crystal	space group	method	result
Hf4RhAg	P4/mmm	r²SCAN+SOC	volume of the conventional unit cell (Z = 1) 117.1 Å³
BaSr2TeS2	Cc	HSE06	unit-cell volume 785.7 Å³; number of formula units Z 4
LuInSe2	R3m	r2SCAN	unit-cell volume (hexagonal axes) 331.0 Å³; number of atoms in the cell 12
Nb2Fe	I4/mcm	LDA	unit cell volume 177.9 Å³; number of atoms in the cell 12
titania	Cmcm	r2SCAN	volume of the unit cell (12 atoms) 156.1 Å³
La12BiMg3Al5Se27	P1	r2SCAN	conventional cell volume 1276 Å³; number of formula units Z 1
Ti2I5Br	Amm2	r²SCAN+D3(BJ)	cell volume 554.3 Å³; number of formula units Z 2
LuIr4B4	P42/n	r2SCAN	conventional cell volume 212.0 Å³; number of atoms in the cell 18